Computed values

| crystal | space group | system | method | remark | result |
|---|---|---|---|---|---|
| VBa<sub>2</sub>N<sub>3</sub> | Cmce | Vac<sub>N</sub> defect, site 8f at 0 0.1 0.37, in the growth that favours it most | r²SCAN with HSE06 band edges | further charges may be stable | formation energy with Fermi level at valence band top (charge +2) -2.17 eV; formation energy with Fermi level at valence band top (charge +1) -1.22 eV; formation energy with Fermi level at valence band top (charge 0) 1.17 eV |
| FeSc<sub>2</sub>Ge<sub>2</sub> | C2/m | - | DFT-r2SCAN | - | plasma frequency 1.30 eV; rms Fermi velocity 1.80 ×10⁵ m/s; resistivity times mean free path 58.1 ×10⁻¹⁶ Ω m²; lowest plasma frequency 1.19 eV; highest plasma frequency 1.42 eV; resistivity times mean free path along best axis 53.4 ×10⁻¹⁶ Ω m² |
| Fe(110) on MoB(112) (α-MoB structure) | - | - | r²SCAN+rVV10 | - | work of separation 4.59 J/m²; work of adhesion (at most twice the metal's surface energy) 4.59 J/m²; contact angle 52 degrees; spacing 1.65 Å |
| SrSn3O4 | P-62c | - | DFT-r2SCAN | - | shear modulus 23.0 GPa; Young's modulus 58.8 GPa; Poisson ratio 0.28; density 5.80 g/cm³; hydrostatic bulk modulus 42.2 GPa; universal anisotropy index 2.5 |
| CaB<sub>2</sub>S<sub>4</sub> | Cc | V<sub>S</sub><sup>×</sup> defect (site 2 of 4), 42-atom cell | DFT-HSE06 | - | calculated widest gap near the Fermi level 3.352 eV; calculated gap between filled and empty levels 3.352 eV |
| LaV2O6(IO3) | Pbcm | Zr on La's site | DFT-HSE06 | - | transition level above valence band (+1/0) 2.86 eV; transition level below conduction band (+1/0) 1.10 eV |
| NiZr<sub>2</sub>Si | P2<sub>1</sub>/m | - | DFT-r2SCAN | - | plasma energy 3.3 eV; root mean square Fermi speed 0.31 ×10⁶ m/s; states of both spins at Fermi level 0.75 per eV per atom; electron phonon coupling lambda 0.53; transport electron phonon coupling 0.56; phonon energy below which half of the transport coupling lies 18 meV |
| Co<sub>4</sub>SrP<sub>3</sub> | P4/mmm | - | LDA (VWN) | - | calculated band gap 0.00 eV |
| GaThSi | Imma | - | DFT-HSE06 | - | calculated band gap 0.00 eV |
| K on InAs(001) | - | - | r²SCAN with HSE06 band edges | this method failed a lab check: a barrier's change between two contacts on one III–V crystal; this method failed a lab check: a barrier's change between two nitrides or other such compounds on Si or Ge | electron barrier -0.65 eV; hole barrier 0.90 eV |
| KSb<sub>3</sub>O<sub>4</sub>Cl<sub>2</sub> | Amm2 | - | DFT-r2SCAN | - | energy above hull 44 meV/atom; cohesive energy 3.75 eV/atom; density 4.86 g/cm³; formation energy with spin-orbit coupling -1.491 eV/atom |
| In<sub>9</sub>Y<sub>2</sub>La | P4/mmm | - | DFT-r2SCAN | - | interband ε2 (0.5 eV) 61; interband ε2 (0.75 eV) 25; interband ε2 (1 eV) 37; interband ε2 (1.25 eV) 42; interband ε2 (1.5 eV) 38; interband ε2 (2 eV) 25 |
| SrIrAl4Si2 | P4/mmm | - | DFT-r2SCAN | - | permittivity at 633 nm (ε1) 7.3; permittivity at 633 nm (ε2) 18 |
| Al<sub>8</sub>RhSc<sub>2</sub> | P4/mmm | - | DFT-r2SCAN | - | absorption of a small sphere in water (400 to 700 nm) 12 μm²/μm³; absorption of a small sphere in water (700 to 1350 nm) 4.9 μm²/μm³ |
| Hg<sub>3</sub>Tl<sub>2</sub>Te<sub>4</sub> | C2/c | - | DFT (LDA) | - | lattice constant a 12.336 Å; lattice constant b 7.393 Å; lattice constant c 13.309 Å; cell angle β 118.23 degrees |
| Hf<sub>3</sub>MgC<sub>2</sub> | P6<sub>3</sub>/mmc | - | DFT-r2SCAN | - | shear modulus 78 GPa; Young's modulus 193 GPa |
| Mg2TaN3 | Cmc21 | (010) surface, ending in Mg2TaN3 over Mg2TaN3, from the bulk band edges | DFT-HSE06 | - | surface ionization energy 5.00 eV |
| La<sub>5</sub>CaS<sub>8</sub> | I-4 | Gd<sub>La</sub> defect (site 1 of 2), 1 in 10 | DFT-PBEsol | - | lattice constant a 8.548 Å; lattice constant c 8.595 Å; mean distance from the doped site to its 8 nearest neighbours 2.920 Å; change in volume per atom -0.914 % |
| Cu<sub>3</sub>Zn<sub>2</sub>Ge | R-3m | - | r²SCAN+SOC | - | formation energy 0.05 eV per atom |
| Pt<sub>2</sub>Co<sub>3</sub>Fe<sub>3</sub> | Fmmm | -1.5% biaxial strain in the (010) plane | DFT-HSE06 | doubtful: the cells may be in different spin or electronic states, so their differences needn't come from the stated change | magnetic moment 1.99 μB per atom |
| Nb<sub>6</sub>Mn<sub>3</sub>O<sub>11</sub> | P-3m1 | at 300 K | r²SCAN+U | - | frequency below which heat is carried (50%) 65 cm-1; frequency below which heat is carried (90%) 183 cm-1 |
| CH<sub>8</sub>BLiN<sub>2</sub>O | C2/c | - | r²SCAN+rVV10 | - | shear modulus 7.3 GPa; Young's modulus 18.7 GPa; Poisson ratio 0.29; density 1.14 g/cm³; hydrostatic bulk modulus 12.7 GPa; universal anisotropy index 1.9 |
| MoEuF<sub>6</sub> | R-3 | - | r²SCAN+U | - | formation energy -3.36 eV per atom |
| HgCu<sub>2</sub>SiS<sub>4</sub> | I-42m | - | DFT-r2SCAN | - | calculated band gap 0.70 eV |